Simulation summary

When C₁₆H₂₆NiO₂S₄ (space group P-1, triclinic) is calculated with r2SCAN+rVV10, the quadrupole coupling size (O) is 8.97 MHz and the highest NQR line (O) is 2.65 MHz.
We ran DFT-r2SCAN on Sb2O(SO4)2 (space group P41212) and found that its quadrupole coupling size (S) is 3.95 MHz and its highest NQR line (S) is 2.09 MHz.
When As₃Rh₄SbSr₂ (space group P-4m2, tetragonal) is calculated with DFT-r2SCAN, the quadrupole coupling size (Sb) is 287 MHz and the highest NQR line (Sb) is 86.0 MHz.
When BaCa₂MoN₄ (space group Pmn2₁, orthorhombic) is calculated with DFT-r2SCAN, the quadrupole coupling size (Ca) is 1.87 MHz, the highest NQR line (Ca) is 0.386 MHz, the field gradient Vzz (Mo) is 4.92 ×10²¹ V/m², the field gradient's asymmetry (Mo) is 0.16, the quadrupole coupling size (Mo) is 2.62 MHz and the highest NQR line (Mo) is 0.781 MHz.
We ran r2SCAN+U on MgMn₂O₄ (space group I4₁/a, tetragonal) and found that its quadrupole coupling size (Mn) is 17.8 MHz, its highest NQR line (Mn) is 4.87 MHz, its field gradient Vzz (O) is -3.31 ×10²¹ V/m², its field gradient's asymmetry (O) is 0.54, its quadrupole coupling size (O) is 2.05 MHz and its highest NQR line (O) is 0.585 MHz.
When CaFe2Ga (space group Pmma) is calculated with DFT-r2SCAN, the quadrupole coupling size (Ga) is 21.1 MHz and the highest NQR line (Ga) is 10.6 MHz.
When Li3ScBr4Cl2 (space group C2) is calculated with DFT-r2SCAN, the quadrupole coupling size (Cl) is 5.94 MHz and the highest NQR line (Cl) is 3.30 MHz.
We ran r2SCAN+rVV10 on CuHfRbTe₃ (space group P2₁/m, monoclinic) and found that its quadrupole coupling size (Cu) is 10.9 MHz, its highest NQR line (Cu) is 5.43 MHz, its field gradient Vzz (Hf) is -9.50 ×10²¹ V/m², its field gradient's asymmetry (Hf) is 0.06, its quadrupole coupling size (Hf) is 774 MHz and its highest NQR line (Hf) is 166 MHz.
When K₂Sc₂Se₆U (space group C2/m, monoclinic) is calculated with r2SCAN+rVV10, the quadrupole coupling size (Sc) is 0.658 MHz and the highest NQR line (Sc) is 0.133 MHz.
When CsHg₂I₆Na (space group R-3, rhombohedral) is calculated with r2SCAN+rVV10, the quadrupole coupling size (Na) is 0.059 MHz, the highest NQR line (Na) is 0.029 MHz, the field gradient Vzz (I) is 55.6 ×10²¹ V/m², the field gradient's asymmetry (I) is 0.18, the quadrupole coupling size (I) is 925 MHz and the highest NQR line (I) is 276 MHz.
When BaBiTe2F (space group P4/nmm) is calculated with r2SCAN+rVV10, the quadrupole coupling size (Bi) is 341 MHz, the highest NQR line (Bi) is 56.8 MHz, the field gradient Vzz (F) is 0.051 ×10²¹ V/m² and the field gradient's asymmetry (F) is 0.00.
When GaSc₂Zr (space group P4/mmm, tetragonal) is calculated with DFT-r2SCAN, the quadrupole coupling size (Zr) is 17.8 MHz, the highest NQR line (Zr) is 5.34 MHz, the field gradient Vzz (Ga) is -3.70 ×10²¹ V/m², the field gradient's asymmetry (Ga) is 0.00, the quadrupole coupling size (Ga) is 15.3 MHz and the highest NQR line (Ga) is 7.65 MHz.
We ran DFT-r2SCAN on Ti2RuZn (space group P4/mmm) and found that its quadrupole coupling size (Ru) is 9.59 MHz, its highest NQR line (Ru) is 2.88 MHz, its field gradient Vzz (Zn) is 1.51 ×10²¹ V/m², its field gradient's asymmetry (Zn) is 0.00, its quadrupole coupling size (Zn) is 4.45 MHz and its highest NQR line (Zn) is 1.33 MHz.
We ran r2SCAN+rVV10 on C₃₆H₂₈CuN₂O₂ (space group P-1, triclinic) and found that its quadrupole coupling size (Cu) is 14.1 MHz, its highest NQR line (Cu) is 7.54 MHz, its field gradient Vzz (O) is 11.7 ×10²¹ V/m², its field gradient's asymmetry (O) is 0.73, its quadrupole coupling size (O) is 7.22 MHz and its highest NQR line (O) is 2.00 MHz.
When Ba₃O₉ScZr₂ (space group P-3m1, trigonal) is calculated with DFT-r2SCAN, the quadrupole coupling size (Zr) is 0.178 MHz and the highest NQR line (Zr) is 0.053 MHz.
When C6H7Br4NTi (space group P21/c) is calculated with r2SCAN+rVV10, the quadrupole coupling size (Ti) is 27.9 MHz and the highest NQR line (Ti) is 5.93 MHz.